First-principles data

When Sn2Te (P63/mmc, #194) is calculated with BLYP, the unit cell volume (Z = 2) is 204.8 Å³.

We ran r2SCAN+D3 on C15 YFe2 (Fd-3m, #227) and found that its unit cell volume is 391.7 Å³ and its number of atoms in the cell is 24.

When Hf4AsPTe4 (C2/m) is calculated with BEEF-vdW, the unit cell volume (Z = 2) is 525.5 Å³.

We ran r2SCAN meta-GGA on BaTiP2 (C2/m) and found that its unit cell volume (16 atoms) is 401.1 Å³ and its volume per atom is 25.07 Å³.

When RbAu (P-1, #2) is calculated with r2SCAN meta-GGA, the unit cell volume (Z = 4) is 269.6 Å³.

We ran r2SCAN meta-GGA on Ti4Mn4Al (I4mm, #107) and found that its unit cell volume (18 atoms) is 254.3 Å³.

When Ni4Si3Ge (Pm, #6) is calculated with DFT (PBEsol), the unit cell volume (8 atoms) is 97.33 Å³.

We ran MS1 on HfMo2Si6 (C222, #21) and found that its unit cell volume is 254.4 Å³ and its number of formula units Z is 2.

We ran r2SCAN+rVV10 on Ag2BaGeTe4 (I222, #23) and found that its unit cell volume (16 atoms) is 511.5 Å³.

We ran DFT (PBEsol) on TiWCu6 (Pmm2, #25) and found that its unit cell volume (8 atoms) is 99.93 Å³.

We ran MACE-MPA-0+D3(BJ) (machine-learned potential) on SnGeSe4 (C2/m, #12) and found that its unit cell volume is 282.0 Å³ and its number of formula units Z is 2.

When InGaPSb (I-4m2, #119) is calculated with PET-OMAD-S (machine-learned potential), the unit cell volume is 858.5 Å³ and the number of formula units Z is 8.

We ran HSE06 hybrid DFT on Ti2CdC MAX phase and found that its unit cell volume is 118.6 Å³, its number of formula units Z is 2 and its volume per atom is 14.83 Å³.

When gamma-TiAl is calculated with EAM (force field), the unit cell volume (Z = 1) is 33.46 Å³.

We ran r2SCAN meta-GGA on Sr3RhZn3 (C2/m, #12) and found that its unit cell volume is 759.6 Å³ and its number of formula units Z is 4.

When Ag3PuCl2F6 (P-1) is calculated with r2SCAN meta-GGA, the unit cell volume is 221.0 Å³ and the number of formula units Z is 1.

We ran MACE-MPA-0 (machine-learned potential) on Ir2NiCu3 (P-3m1, #164) and found that its unit cell volume is 77.32 Å³, its number of atoms in the cell is 6 and its volume per atom is 12.89 Å³.

We ran PET-OMAD-S (machine-learned potential) on KMg4SbBi2 (P4/mmm, #123) and found that its unit cell volume (8 atoms) is 243.3 Å³ and its volume per atom is 30.41 Å³.

When LiH5TeO6 (P1, #1) is calculated with r2SCAN meta-GGA, the unit cell volume (Z = 1) is 107.5 Å³.

When CaLaV2O6 (P-1, #2) is calculated with r2SCAN+U, the unit cell volume (Z = 2) is 229.4 Å³.

When CsSr3Nb8O16 (Pm, #6) is calculated with r2SCAN meta-GGA, the unit cell volume is 392.3 Å³, the number of atoms in the cell is 28 and the volume per atom is 14.01 Å³.

We ran EAM (force field) on TiAu3Al8 (C222, #21) and found that its unit cell volume (24 atoms) is 455.0 Å³.

When Na2AgAsSe4 (I-4, #82) is calculated with BEEF-vdW, the unit cell volume is 441.4 Å³ and the number of atoms in the cell is 16.

When RuC3O3Br2 (C2/m) is calculated with r2SCAN+rVV10, the unit cell volume (Z = 4) is 680.0 Å³.

When TiNbN2 (P3m1, #156) is calculated with DFT-LDA, the unit cell volume is 48.43 Å³ and the number of formula units Z is 1.

When La2Ni3P4 (P-4m2, #115) is calculated with DFT (PBEsol), the unit cell volume is 145.5 Å³, the number of formula units Z is 1 and the volume per atom is 16.16 Å³.

When BaMnSb2 (I4/mmm, #139) is calculated with DFT (PBEsol), the unit cell volume is 460.2 Å³ and the number of atoms in the cell is 16.

When 1T-TiTe2 (P-3m1, #164) is calculated with rev-vdW-DF2, the unit cell volume is 79.59 Å³, the number of formula units Z is 1 and the volume per atom is 26.53 Å³.

We ran PET-MAD-S 1.6 (machine-learned potential) on MgZn5Se2Te4 (P3m1, #156) and found that its unit cell volume is 328.0 Å³, its number of formula units Z is 1 and its volume per atom is 27.34 Å³.

We ran HSE06 hybrid DFT on MnFe2Co3 (P4/mmm, #123) and found that its unit cell volume (Z = 1) is 71.71 Å³.

We ran PET-OMat-S (machine-learned potential) on BaMnOsO6 (P312, #149) and found that its unit cell volume is 136.4 Å³ and its number of atoms in the cell is 9.

We ran EAM (force field) on Co2NiCu5 (C2/m) and found that its unit cell volume is 191.3 Å³, its number of atoms in the cell is 16 and its volume per atom is 11.96 Å³.